DFT results

r²SCAN predicts that triclinic Na<sub>2</sub>Se<sub>2</sub>O<sub>7</sub> [P-1, no. 2] has a n(Se 4p) per atom summed over filled states of 1.5, a selenium 4p band centre (filled states only, valence band top at zero) of -5.08 eV, a n(O 2p) per atom summed over filled states of 4.9 and an oxygen 2p band centre (filled states only, valence band top at zero) of -2.03 eV.

r²SCAN+rVV10 gives amorphous 53.8GeO<sub>2</sub>–38.7PbO–7.5Al<sub>2</sub>O<sub>3</sub> (mol%) (remark: a learned potential made the glass) a gravimetric density of 5.691 g/cc, a Young's modulus (Y) of 44.090 GPa, an average cation CN of 4.605, an average distance between bonded atoms of 2.082 Å and a formation energy of -1.844 eV per atom.

r²SCAN+U gives trigonal Cu<sub>2</sub>TaF<sub>8</sub> [P-3m1, no. 164] a Drude plasma frequency of 1.33 eV, an rms band velocity at the Fermi level of 2.51 ×10⁵ m/s, a ρλ of 69.5 ×10⁻¹⁶ Ω m², a ħω_p,min of 0.27 eV, an ω<sub>p</sub>,max of 2.28 eV and a resistivity–mean free path product along the best axis of 23.8 ×10⁻¹⁶ Ω m².

r²SCAN+DMFT at 600 K with a fixed double counting, paramagnetic predicts that Nb3Mo9Mn8C4 [R32] (double counting: fixed, bands: r2scan, kelvin: 600) has a paramagnetic DMFT band gap of 0.0 eV, a long-lived local magnetic moment (DMFT) of 1.92 Bohr magnetons and an instantaneous local moment (DFT+DMFT) of 2.77 Bohr magnetons.

r²SCAN+U+rVV10 predicts that trigonal KNaMoBr<sub>6</sub> [P-31c, no. 163] has a distance to the convex hull of 76 meV per atom and a volumetric mass density of 3.59 g/cc.

HSE06 + SOC predicts that electrons in Ca2InNbO6 [P21/c] has a maximum PF/τ at 300 K of 8.5 ×10¹⁰ W/(m K² s), a maximum PF/τ at 600 K of 21 ×10¹⁰ W/(m K² s) and a maximum PF/τ at 900 K of 28 ×10¹⁰ W/(m K² s).

r²SCAN gives the 193Ir Mössbauer spectrum of tetragonal Ca<sub>2</sub>IrBiN [P4/mmm, no. 123] a δ(Ir) relative to metallic Ir of 1.49 mm/s.

r²SCAN+rVV10 with HSE06 band edges gives the rhombohedral SrSn<sub>2</sub>As<sub>2</sub>(0001)/hexagonal YSF(0001) interface (remark: this method failed a lab check: a barrier's change between two metals on one substrate) a Schottky barrier Φ<sub>n</sub> of 0.27 eV and a Schottky barrier Φ<sub>p</sub> of 3.26 eV.